DFT results

Ag2SiTe3 [Cc] / r²SCAN + SOC (remark: The undoped crystal's own electrons and holes change the coefficient by 10 μV/K or more up to 10¹⁸ per cm³ at 600 K and up to 10¹⁹ at 900 K, and the second set's often at heavier doping and lower temperature too. Those values hang on the gap, and on giving electrons and holes the same relaxation time. r2SCAN usually makes a gap too narrow. HSE06 gives these bands a gap of 0.94 eV) / intrinsic electrical conductivity divided by the relaxation time at 300 K 1.2e-05 ×10¹⁸ per Ω m s / intrinsic electrical conductivity divided by the relaxation time at 600 K 0.010 ×10¹⁸ per Ω m s / intrinsic electrical conductivity divided by the relaxation time at 900 K 0.12 ×10¹⁸ per Ω m s